Computed values

## tin tetraborate [Pmn21]
DFT-HSE06 results
calculated least direct gap: 5.45 eV

## Tl2HfO3 [Pnma]
DFT-HSE06 results
calculated least direct gap: 2.67 eV
calculated band gap with spin-orbit coupling: 2.57 eV

## Ni15Ti4O24 [P-3m1]
r2SCAN+U results
calculated least direct gap: 1.76 eV

## K3YBi2Se6 [C2/m]
DFT-HSE06 results
calculated least direct gap: 2.56 eV
calculated band gap with spin-orbit coupling: 1.88 eV
calculated least direct gap with spin-orbit coupling: 1.97 eV

## Rb3OsH7 [Fmm2]
DFT-r2SCAN results
calculated least direct gap: 3.08 eV
calculated band gap with spin-orbit coupling: 2.91 eV

## K2PrCl5 [Pnma]
r2SCAN+rVV10 results
remark: 4f levels left out
calculated least direct gap: 5.20 eV

## copper(I) tetracyanoborate [P-43m]
DFT-HSE06 results
calculated least direct gap: 4.99 eV
calculated band gap with spin-orbit coupling: 4.76 eV

## Mg2Sn2(SO4)5(SeO4) [P1]
r2SCANh results
calculated least direct gap: 4.81 eV
calculated band gap with spin-orbit coupling: 4.80 eV
density: 3.28 g/cm³
energy above competing phases: 7 meV/atom